{"formula": "Mg2SeS", "sg": "R-3m", "xc": "r²SCAN", "electronic contribution to the dielectric constant": 5.33, "ionic dielectric constant ε_ion": 10.7, "optical index n": 2.31, "n_max − n_min": 0.009, "normal-incidence reflectance below the band gap": 0.157, "electronic contribution to the polarizability [Å³ per formula unit]": 10.7}
{"formula": "CsFeBr4", "sg": "Pnma", "xc": "HSE", "electronic contribution to the dielectric constant": 3.16, "optical index n": 1.78, "n_max − n_min": 0.005, "normal-incidence reflectance below the band gap": 0.078, "electronic contribution to the polarizability [Å³ per formula unit]": 22.0}